Calculated properties

formula & space group & case & functional & V/N [Å3/atom] \\
\hline
Ir5Ni3 & I-4m2 & -0.8% biaxial strain in the (001) plane & DFT-HSE06 & 12.7 \\
Zr$_3$PdAl$_3$Si$_2$ & P$\bar{6}$2m & - & DFT-r2SCAN & 17.0 \\
Mg$_2$In$_2$O$_5$ & P6$_3$/mmc & - & MACE-MPA-0 (machine-learned potential) & 13.4 \\
Nb$_2$MoS$_6$ & Cm & - & rVV10 & 19.4 \\
PbSn$_3$Te$_2$Se$_2$ & Cmmm & - & WC & 30.0 \\
Co$_9$B$_2$Ge$_4$ & I$\bar{4}$2m & uniaxial strain ∥ [001]: +1.5% & DFT-r2SCAN & 10.8 \\
YHfSb & P4/nmm & - & DFT-r2SCAN & 25.0 \\
Sc$_6$In$_4$GaSn & I4/mmm & - & DFT-HSE06 & 21.8 \\